DFT results

| crystal | symmetry | case | method | remark | result |
|---|---|---|---|---|---|
| B4 ZnO | - | Cu$_{Zn}$–H$_{i}$ center | r2SCAN | - | transition level above valence band (+1/0) 0.75 eV |
| As1 Cu1 Mg1 | P4/nmm | Zn$_{Cu}$ defect | HSE06 | further charges may be stable | transition level above valence band (+1/0) 0.22 eV; transition level below conduction band (+1/0) 0.01 eV |
| Ba6 S2 Se1 Te3 | C2/m | H$_{i}$ defect | HSE06 | - | transition level above valence band (+1/-1) 1.38 eV; transition level below conduction band (+1/-1) 0.97 eV |
| Hf1 O9 Si3 Sr1 | P$\bar{6}$c2 | V$_{Sr}$ defect | HSE06 | further charges may be stable | transition level above valence band (-1/-2) 0.88 eV; transition level below conduction band (-1/-2) 5.66 eV |
| Ag2 Al1 Ga1 S4 | I$\bar{4}$ | V$_{S}$ defect | DD-RSH-CAM | - | transition level above valence band (+2/0) 1.37 eV; transition level below conduction band (+2/0) 1.96 eV; transition level above valence band (0/-1) 2.67 eV; transition level below conduction band (0/-1) 0.66 eV; transition level above valence band (-1/-2) 3.23 eV; transition level below conduction band (-1/-2) 0.10 eV |
| As2 Cd3 O8 | P2$_{1}$/c | H$_{i}$ defect | DD-RSH-CAM | further charges may be stable | transition level above valence band (+1/-1) 5.24 eV; transition level below conduction band (+1/-1) 0.10 eV |
| Ba2 Bi1 Mg1 Sb1 | Cmc2$_{1}$ | La$_{Ba}$ defect, at (0, 0.03, 0), Wyckoff 4a | HSE06 | further charges may be stable | transition level above valence band (+1/0) 1.18 eV; transition level below conduction band (+1/0) 0.02 eV |
| orthorhombic CsAgCl$_{2}$ | - | Cd$_{Ag}$ defect | DD-RSH-CAM | - | transition level above valence band (+1/-1) 4.52 eV; transition level below conduction band (+1/-1) 1.23 eV |
| sinoite (Si$_{2}$ON$_{2}$) | - | Sb$_{Si}$ defect | HSE06 | - | transition level above valence band (+1/0) 3.15 eV; transition level below conduction band (+1/0) 3.44 eV; transition level above valence band (0/-1) 3.28 eV; transition level below conduction band (0/-1) 3.31 eV; transition level above valence band (-1/-3) 5.69 eV; transition level below conduction band (-1/-3) 0.90 eV |
| Au2 S2 Sr1 | I4$_{1}$/amd | La$_{Sr}$ defect | DD-RSH-CAM | - | transition level above valence band (+1/-1) 2.78 eV; transition level below conduction band (+1/-1) 0.18 eV |
| Al1 Bi1 Ni2 Ti2 | I$\bar{4}$2d | O$_{Bi}$ defect | r2SCAN with HSE06 band edges | - | transition level above valence band (+1/0) 0.43 eV; transition level below conduction band (+1/0) 0.23 eV; transition level above valence band (0/-1) 0.56 eV; transition level below conduction band (0/-1) 0.10 eV; transition level above valence band (-1/-2) 0.63 eV; transition level below conduction band (-1/-2) 0.03 eV |
| MgGaF5 | C2221 | Mg on Ga's site | r2SCAN with HSE06 band edges | further charges may be stable | transition level above valence band (0/-1) 3.39 eV; transition level below conduction band (0/-1) 4.94 eV |